Calculated properties

Compound	Symmetry	Case	Functional	Remark	Result
amorphous Zr93La7 oxide	-	-	r²SCAN+rVV10	a learned potential made the glass	Cahill-Pohl minimum thermal conductivity at 300 K 1.1 W/(m K); Cahill-Pohl minimum thermal conductivity at high temperature 1.2 W/(m K); longitudinal speed of sound 6.00 km/s; transverse speed of sound 3.08 km/s
orthorhombic CSbTi3	Cmcm, orthorhombic	-	DFT (r2SCAN)	-	bulk modulus 144 GPa
orthorhombic AsSmTe	Pnma, orthorhombic	-	r²SCAN+rVV10	-	bulk modulus 70 GPa
monoclinic O3PbTi	C2/c, monoclinic	titanium vacancy, atomic position 4e: 0, 0.7, 0.25	r²SCAN with HSE06 band edges	-	transition level above valence band (-2/-4) 1.45 eV; transition level below conduction band (-2/-4) 2.40 eV
AuSbSe2	R-3m	-	DFT (r2SCAN)	-	hole mass (harmonic mean over directions) 0.522 m_e
tetragonal SnV2	I4/mmm, tetragonal	(001) in-plane biaxial strain of +3%	PBEsol+DMFT	-	largest lasting moment of a d shell in the paramagnet 0.235 μB; largest instantaneous moment of a d shell 1.958 μB; mass enhancement of the quasiparticles 1.373
GaSe (0001) (P63/mmc) covered by SrPd2 (111)	-	-	r²SCAN+rVV10	this method failed a lab check: work of separation	work of separation 0.87 J/m²
V3CoGaTe8	R3m	-	TM	doubtful: the cell's symmetry or starting geometry may have kept it from a lower structure	density of states within about 0.4 eV of the Fermi level 0.377 states/eV per atom; spin polarisation near the Fermi level 52.42 %; largest spin moment on one atom 1.507 μB